We ran HSE06 with spin–orbit coupling on tetragonal In2GeTe4 (space group I-42m, no. 121) and found that its undoped conductivity σ along lattice vector a divided by scattering time τ at 300 K is 0.011 ×10¹⁸ per Ω m s, its undoped conductivity σ along lattice vector a divided by scattering time τ at 600 K is 0.54 ×10¹⁸ per Ω m s, its undoped conductivity σ along lattice vector a divided by scattering time τ at 900 K is 2.5 ×10¹⁸ per Ω m s, its undoped electrical conductivity over relaxation time along the c axis at 300 K is 0.0080 ×10¹⁸ per Ω m s, its undoped electrical conductivity over relaxation time along the c axis at 600 K is 0.40 ×10¹⁸ per Ω m s and its undoped electrical conductivity over relaxation time along the c axis at 900 K is 1.8 ×10¹⁸ per Ω m s.
When ZrNiSi (space group Pnma) is calculated with HSE06 with spin–orbit coupling, the undoped electrical conductivity over relaxation time along the c axis at 300 K is 30 ×10¹⁸ per Ω m s, the undoped electrical conductivity over relaxation time along the c axis at 600 K is 31 ×10¹⁸ per Ω m s and the undoped electrical conductivity over relaxation time along the c axis at 900 K is 36 ×10¹⁸ per Ω m s.
When orthorhombic InZnF3 (space group Cmcm, no. 63) is calculated with HSE06 with spin–orbit coupling, the undoped conductivity σ along lattice vector a divided by scattering time τ at 600 K is 0.33 ×10¹⁸ per Ω m s, the undoped conductivity σ along lattice vector a divided by scattering time τ at 900 K is 4.6 ×10¹⁸ per Ω m s, the intrinsic b-axis conductivity normalised by the relaxation time τ at 600 K is 0.0014 ×10¹⁸ per Ω m s, the intrinsic b-axis conductivity normalised by the relaxation time τ at 900 K is 0.015 ×10¹⁸ per Ω m s, the undoped electrical conductivity over relaxation time along the c axis at 600 K is 0.0036 ×10¹⁸ per Ω m s and the undoped electrical conductivity over relaxation time along the c axis at 900 K is 0.045 ×10¹⁸ per Ω m s.
When Ba2ZrTiN4 (space group P4mm) is calculated with r2SCAN with spin–orbit coupling (remark: The undoped crystal's own electrons and holes change the coefficient by 10 μV/K or more up to 10¹⁸ per cm³ at 900 K, and the second set's often at heavier doping and lower temperature too. Those values hang on the gap, and on giving electrons and holes the same relaxation time. r2SCAN usually makes a gap too narrow. HSE06 gives these bands a gap of 1.86 eV), the undoped conductivity σ along lattice vector a divided by scattering time τ at 600 K is 0.00026 ×10¹⁸ per Ω m s and the undoped conductivity σ along lattice vector a divided by scattering time τ at 900 K is 0.018 ×10¹⁸ per Ω m s.
When trigonal Be2CaP2 (space group P-3m1, no. 164) is calculated with HSE06 with spin–orbit coupling, the undoped electrical conductivity over relaxation time at 900 K is 0.0034 ×10¹⁸ per Ω m s.
We ran HSE06 with spin–orbit coupling on RbCu2TaTe4 (space group Ama2) and found that its undoped electrical conductivity over relaxation time at 900 K is 0.00024 ×10¹⁸ per Ω m s.
We ran r2SCAN with spin–orbit coupling on K5Te3 (space group I4/m) (remark: The undoped crystal's own electrons and holes change the coefficient by 10 μV/K or more up to 10¹⁹ per cm³ at 300 K, up to 10²¹ at 600 K and up to 10²¹ at 900 K, and the second set's often at heavier doping and lower temperature too. Those values, of which some even have their sign reversed, hang on the gap, and on giving electrons and holes the same relaxation time. r2SCAN usually makes a gap too narrow. HSE06 gives these bands a gap of 0.75 eV; The holes are so heavy that they may hop rather than move in bands, which the calculation assumes) and found that its undoped conductivity σ along lattice vector a divided by scattering time τ at 300 K is 0.0012 ×10¹⁸ per Ω m s, its undoped conductivity σ along lattice vector a divided by scattering time τ at 600 K is 0.029 ×10¹⁸ per Ω m s, its undoped conductivity σ along lattice vector a divided by scattering time τ at 900 K is 0.079 ×10¹⁸ per Ω m s, its undoped electrical conductivity over relaxation time along the c axis at 300 K is 0.18 ×10¹⁸ per Ω m s, its undoped electrical conductivity over relaxation time along the c axis at 600 K is 7.1 ×10¹⁸ per Ω m s and its undoped electrical conductivity over relaxation time along the c axis at 900 K is 25 ×10¹⁸ per Ω m s.
When FeSi-type AlPd is calculated with r2SCAN with spin–orbit coupling (remark: The undoped crystal's own electrons and holes change the coefficient by 10 μV/K or more up to 10²¹ per cm³ at 300 K, up to 10²¹ at 600 K and up to 10²¹ at 900 K, and the second set's often at heavier doping and lower temperature too. Those values hang on the overlap, and on giving electrons and holes the same relaxation time. HSE06 gives these bands no gap), the undoped electrical conductivity over relaxation time at 300 K is 350 ×10¹⁸ per Ω m s, the undoped electrical conductivity over relaxation time at 600 K is 350 ×10¹⁸ per Ω m s and the undoped electrical conductivity over relaxation time at 900 K is 350 ×10¹⁸ per Ω m s.
We ran r2SCAN with spin–orbit coupling on Zn2PdO4 (space group Imma) (remark: The undoped crystal's own electrons and holes change the coefficient by 10 μV/K or more up to 10¹⁸ per cm³ at 300 K, up to 10²⁰ at 600 K and up to 10²⁰ at 900 K, and the second set's often at heavier doping and lower temperature too. Those values, of which some even have their sign reversed, hang on the gap, and on giving electrons and holes the same relaxation time. r2SCAN usually makes a gap too narrow. HSE06 gives these bands a gap of 1.53 eV) and found that its undoped electrical conductivity over relaxation time along the c axis at 300 K is 0.014 ×10¹⁸ per Ω m s, its undoped electrical conductivity over relaxation time along the c axis at 600 K is 0.43 ×10¹⁸ per Ω m s and its undoped electrical conductivity over relaxation time along the c axis at 900 K is 1.7 ×10¹⁸ per Ω m s.
We ran HSE06 with spin–orbit coupling on monoclinic AlInS2 (space group C2/c, no. 15) and found that its undoped electrical conductivity over relaxation time along the best-conducting direction at 600 K is 0.0031 ×10¹⁸ per Ω m s, its undoped electrical conductivity over relaxation time along the best-conducting direction at 900 K is 0.10 ×10¹⁸ per Ω m s, its intrinsic conductivity per relaxation time σ/τ at 600 K along the second most conductive axis is 0.00050 ×10¹⁸ per Ω m s, its intrinsic conductivity per relaxation time σ/τ at 900 K along the second most conductive axis is 0.017 ×10¹⁸ per Ω m s, its smallest principal value of intrinsic σ/τ at 600 K is 0.00049 ×10¹⁸ per Ω m s and its smallest principal value of intrinsic σ/τ at 900 K is 0.017 ×10¹⁸ per Ω m s.
We ran r2SCAN with spin–orbit coupling on orthorhombic ruthenium diboride (remark: The undoped crystal's own electrons and holes change the coefficient by 10 μV/K or more up to 10²¹ per cm³ at 300 K, up to 10²¹ at 600 K and up to 10²¹ at 900 K, and the second set's often at heavier doping and lower temperature too. Those values, of which some even have their sign reversed, hang on the overlap, and on giving electrons and holes the same relaxation time. r2SCAN can close a real gap. HSE06 gives these bands no gap) and found that its undoped electrical conductivity over relaxation time along the c axis at 300 K is 220 ×10¹⁸ per Ω m s, its undoped electrical conductivity over relaxation time along the c axis at 600 K is 220 ×10¹⁸ per Ω m s and its undoped electrical conductivity over relaxation time along the c axis at 900 K is 230 ×10¹⁸ per Ω m s.
We ran r2SCAN with spin–orbit coupling on hexagonal Zn2Ba2Sb2O (space group P63/mmc, no. 194) (remark: The undoped crystal's own electrons and holes change the coefficient by 10 μV/K or more up to 10¹⁹ per cm³ at 900 K, and the second set's often at heavier doping and lower temperature too. Those values hang on the gap, and on giving electrons and holes the same relaxation time. r2SCAN usually makes a gap too narrow. HSE06 gives these bands a gap of 0.85 eV) and found that its undoped conductivity σ along lattice vector a divided by scattering time τ at 600 K is 0.013 ×10¹⁸ per Ω m s and its undoped conductivity σ along lattice vector a divided by scattering time τ at 900 K is 0.19 ×10¹⁸ per Ω m s.
When K2Se2 (space group P-62m) is calculated with r2SCAN with spin–orbit coupling (remark: The undoped crystal's own electrons and holes change the coefficient by 10 μV/K or more up to 10¹⁹ per cm³ at 900 K, and the second set's often at heavier doping and lower temperature too. Those values, of which some even have their sign reversed, hang on the gap, and on giving electrons and holes the same relaxation time. r2SCAN usually makes a gap too narrow. HSE06 gives these bands a gap of 1.54 eV), the undoped conductivity σ along lattice vector a divided by scattering time τ at 600 K is 0.00024 ×10¹⁸ per Ω m s, the undoped conductivity σ along lattice vector a divided by scattering time τ at 900 K is 0.0067 ×10¹⁸ per Ω m s, the undoped electrical conductivity over relaxation time along the c axis at 600 K is 0.0040 ×10¹⁸ per Ω m s and the undoped electrical conductivity over relaxation time along the c axis at 900 K is 0.17 ×10¹⁸ per Ω m s.
We ran HSE06 with spin–orbit coupling on CdSb-type zinc monoarsenide and found that its undoped electrical conductivity over relaxation time at 600 K is 0.0014 ×10¹⁸ per Ω m s and its undoped electrical conductivity over relaxation time at 900 K is 0.046 ×10¹⁸ per Ω m s.
When antiperovskite SnCa3O is calculated with HSE06 with spin–orbit coupling, the undoped electrical conductivity over relaxation time at 300 K is 0.014 ×10¹⁸ per Ω m s, the undoped electrical conductivity over relaxation time at 600 K is 0.36 ×10¹⁸ per Ω m s and the undoped electrical conductivity over relaxation time at 900 K is 1.3 ×10¹⁸ per Ω m s.
We ran r2SCAN with spin–orbit coupling on tetragonal YAsOSe2 (space group P4/nmm, no. 129) (remark: The undoped crystal's own electrons and holes change the coefficient by 10 μV/K or more up to 10¹⁸ per cm³ at 300 K, up to 10¹⁹ at 600 K and up to 10²⁰ at 900 K, and the second set's often at heavier doping and lower temperature too. Those values, of which some even have their sign reversed, hang on the gap, and on giving electrons and holes the same relaxation time. r2SCAN usually makes a gap too narrow) and found that its undoped electrical conductivity over relaxation time at 600 K is 7.2 ×10¹⁸ per Ω m s and its undoped electrical conductivity over relaxation time at 900 K is 18 ×10¹⁸ per Ω m s.
When tetragonal Hg2GeSiAs4 (space group I-4, no. 82) is calculated with r2SCAN with spin–orbit coupling (remark: The undoped crystal's own electrons and holes change the coefficient by 10 μV/K or more up to 10¹⁹ per cm³ at 300 K, up to 10¹⁹ at 600 K and up to 10²⁰ at 900 K, and the second set's often at heavier doping and lower temperature too. Those values, of which some even have their sign reversed, hang on the gap, and on giving electrons and holes the same relaxation time. r2SCAN usually makes a gap too narrow), the undoped conductivity σ along lattice vector a divided by scattering time τ at 300 K is 0.37 ×10¹⁸ per Ω m s, the undoped conductivity σ along lattice vector a divided by scattering time τ at 600 K is 1.3 ×10¹⁸ per Ω m s, the undoped conductivity σ along lattice vector a divided by scattering time τ at 900 K is 2.5 ×10¹⁸ per Ω m s, the undoped electrical conductivity over relaxation time along the c axis at 300 K is 0.83 ×10¹⁸ per Ω m s, the undoped electrical conductivity over relaxation time along the c axis at 600 K is 2.0 ×10¹⁸ per Ω m s and the undoped electrical conductivity over relaxation time along the c axis at 900 K is 3.4 ×10¹⁸ per Ω m s.
When BaSi7P10 (space group P1) is calculated with r2SCAN with spin–orbit coupling (remark: The undoped crystal's own electrons and holes change the coefficient by 10 μV/K or more up to 10¹⁸ per cm³ at 900 K, and the second set's often at heavier doping and lower temperature too. Those values hang on the gap, and on giving electrons and holes the same relaxation time. r2SCAN usually makes a gap too narrow. HSE06 gives these bands a gap of 1.38 eV), the undoped electrical conductivity over relaxation time at 600 K is 0.00049 ×10¹⁸ per Ω m s and the undoped electrical conductivity over relaxation time at 900 K is 0.024 ×10¹⁸ per Ω m s.
When Ca6GaN5 (space group P63/mcm) is calculated with r2SCAN with spin–orbit coupling (remark: The undoped crystal's own electrons and holes change the coefficient by 10 μV/K or more up to 10¹⁹ per cm³ at 900 K, and the second set's often at heavier doping and lower temperature too. Those values, of which some even have their sign reversed, hang on the gap, and on giving electrons and holes the same relaxation time. r2SCAN usually makes a gap too narrow), the undoped conductivity σ along lattice vector a divided by scattering time τ at 600 K is 0.00032 ×10¹⁸ per Ω m s, the undoped conductivity σ along lattice vector a divided by scattering time τ at 900 K is 0.019 ×10¹⁸ per Ω m s, the undoped electrical conductivity over relaxation time along the c axis at 600 K is 0.00040 ×10¹⁸ per Ω m s and the undoped electrical conductivity over relaxation time along the c axis at 900 K is 0.025 ×10¹⁸ per Ω m s.
We ran HSE06 with spin–orbit coupling on monoclinic GeSi2As3 (space group C2/m, no. 12) and found that its undoped electrical conductivity over relaxation time at 600 K is 6.1e-05 ×10¹⁸ per Ω m s and its undoped electrical conductivity over relaxation time at 900 K is 0.0056 ×10¹⁸ per Ω m s.
When monoclinic InCuSrS3 (space group P21/m, no. 11) is calculated with r2SCAN with spin–orbit coupling (remark: The undoped crystal's own electrons and holes change the coefficient by 10 μV/K or more up to 10¹⁸ per cm³ at 900 K, and the second set's often at heavier doping and lower temperature too. Those values hang on the gap, and on giving electrons and holes the same relaxation time. r2SCAN usually makes a gap too narrow. HSE06 gives these bands a gap of 1.67 eV), the undoped electrical conductivity over relaxation time at 600 K is 0.00057 ×10¹⁸ per Ω m s and the undoped electrical conductivity over relaxation time at 900 K is 0.021 ×10¹⁸ per Ω m s.
When orthorhombic ScAsS3 (space group Pnma, no. 62) is calculated with HSE06 with spin–orbit coupling, the undoped electrical conductivity over relaxation time at 900 K is 0.00098 ×10¹⁸ per Ω m s.
We ran r2SCAN with spin–orbit coupling on hexagonal PtBa (space group P63/mmc, no. 194) (remark: The undoped crystal's own electrons and holes change the coefficient by 10 μV/K or more up to 10²¹ per cm³ at 300 K, up to 10²¹ at 600 K and up to 10²¹ at 900 K, and the second set's often at heavier doping and lower temperature too. Those values, of which some even have their sign reversed, hang on the overlap, and on giving electrons and holes the same relaxation time. HSE06 gives these bands no gap) and found that its undoped electrical conductivity over relaxation time at 300 K is 91 ×10¹⁸ per Ω m s, its undoped electrical conductivity over relaxation time at 600 K is 98 ×10¹⁸ per Ω m s and its undoped electrical conductivity over relaxation time at 900 K is 110 ×10¹⁸ per Ω m s.
When tetragonal CuLiO (space group I4/mmm, no. 139) is calculated with r2SCAN with spin–orbit coupling (remark: The undoped crystal's own electrons and holes change the coefficient by 10 μV/K or more up to 10¹⁸ per cm³ at 900 K, and the second set's often at heavier doping and lower temperature too. Those values hang on the gap, and on giving electrons and holes the same relaxation time. r2SCAN usually makes a gap too narrow. HSE06 gives these bands a gap of 2.29 eV), the undoped conductivity σ along lattice vector a divided by scattering time τ at 900 K is 0.0011 ×10¹⁸ per Ω m s and the undoped electrical conductivity over relaxation time along the c axis at 900 K is 0.0013 ×10¹⁸ per Ω m s.
When tetragonal Al2CS (space group P-4m2, no. 115) is calculated with HSE06 with spin–orbit coupling, the undoped conductivity σ along lattice vector a divided by scattering time τ at 600 K is 3.3e-05 ×10¹⁸ per Ω m s, the undoped conductivity σ along lattice vector a divided by scattering time τ at 900 K is 0.0036 ×10¹⁸ per Ω m s, the undoped electrical conductivity over relaxation time along the c axis at 600 K is 3.8e-05 ×10¹⁸ per Ω m s and the undoped electrical conductivity over relaxation time along the c axis at 900 K is 0.0037 ×10¹⁸ per Ω m s.
When monoclinic Y3LaS6 (space group P21/m, no. 11) is calculated with r2SCAN with spin–orbit coupling, the undoped electrical conductivity over relaxation time at 900 K is 0.00076 ×10¹⁸ per Ω m s.
When cubic Ta2Sn2O7 (space group Fd-3m, no. 227) is calculated with r2SCAN with spin–orbit coupling (remark: The undoped crystal's own electrons and holes change the coefficient by 10 μV/K or more up to 10¹⁸ per cm³ at 900 K, and the second set's often at heavier doping and lower temperature too. Those values hang on the gap, and on giving electrons and holes the same relaxation time. r2SCAN usually makes a gap too narrow. HSE06 gives these bands a gap of 2.27 eV; The holes are so heavy that they may hop rather than move in bands, which the calculation assumes), the undoped electrical conductivity over relaxation time at 900 K is 0.00088 ×10¹⁸ per Ω m s.
We ran HSE06 with spin–orbit coupling on Ru2Si3 (space group Pbcn) and found that its undoped conductivity σ along lattice vector a divided by scattering time τ at 600 K is 8.4e-05 ×10¹⁸ per Ω m s, its undoped conductivity σ along lattice vector a divided by scattering time τ at 900 K is 0.0049 ×10¹⁸ per Ω m s, its intrinsic b-axis conductivity normalised by the relaxation time τ at 600 K is 0.00023 ×10¹⁸ per Ω m s, its intrinsic b-axis conductivity normalised by the relaxation time τ at 900 K is 0.014 ×10¹⁸ per Ω m s, its undoped electrical conductivity over relaxation time along the c axis at 600 K is 0.00014 ×10¹⁸ per Ω m s and its undoped electrical conductivity over relaxation time along the c axis at 900 K is 0.0084 ×10¹⁸ per Ω m s.
We ran r2SCAN with spin–orbit coupling on rhombohedral Al6C3N2 (space group R-3m, no. 166) (remark: The undoped crystal's own electrons and holes change the coefficient by 10 μV/K or more up to 10²⁰ per cm³ at 300 K, up to 10²¹ at 600 K and up to 10²¹ at 900 K, and the second set's often at heavier doping and lower temperature too. Those values, of which some even have their sign reversed, hang on the gap, and on giving electrons and holes the same relaxation time. r2SCAN can close a real gap. HSE06 gives these bands a gap of 0.40 eV) and found that its undoped electrical conductivity over relaxation time at 300 K is 6.1 ×10¹⁸ per Ω m s, its undoped electrical conductivity over relaxation time at 600 K is 13 ×10¹⁸ per Ω m s and its undoped electrical conductivity over relaxation time at 900 K is 19 ×10¹⁸ per Ω m s.
We ran r2SCAN with spin–orbit coupling on trigonal Mg2BaSb2 (space group P-3m1, no. 164) (remark: The undoped crystal's own electrons and holes change the coefficient by 10 μV/K or more up to 10¹⁸ per cm³ at 900 K, and the second set's often at heavier doping and lower temperature too. Those values hang on the gap, and on giving electrons and holes the same relaxation time. r2SCAN usually makes a gap too narrow. HSE06 gives these bands a gap of 1.14 eV) and found that its undoped conductivity σ along lattice vector a divided by scattering time τ at 600 K is 0.00065 ×10¹⁸ per Ω m s, its undoped conductivity σ along lattice vector a divided by scattering time τ at 900 K is 0.030 ×10¹⁸ per Ω m s, its undoped electrical conductivity over relaxation time along the c axis at 600 K is 0.00026 ×10¹⁸ per Ω m s and its undoped electrical conductivity over relaxation time along the c axis at 900 K is 0.012 ×10¹⁸ per Ω m s.
When tetragonal SnCd2SiP4 (space group I-4, no. 82) is calculated with r2SCAN with spin–orbit coupling, the undoped electrical conductivity over relaxation time at 900 K is 0.00047 ×10¹⁸ per Ω m s.
We ran r2SCAN with spin–orbit coupling on K2Ag4S3 (space group C2/m) (remark: The undoped crystal's own electrons and holes change the coefficient by 10 μV/K or more up to 10¹⁹ per cm³ at 600 K and up to 10¹⁹ at 900 K, and the second set's often at heavier doping and lower temperature too. Those values hang on the gap, and on giving electrons and holes the same relaxation time. r2SCAN usually makes a gap too narrow. HSE06 gives these bands a gap of 0.88 eV) and found that its smallest principal value of intrinsic σ/τ at 300 K is 0.00047 ×10¹⁸ per Ω m s, its smallest principal value of intrinsic σ/τ at 600 K is 0.044 ×10¹⁸ per Ω m s and its smallest principal value of intrinsic σ/τ at 900 K is 0.23 ×10¹⁸ per Ω m s.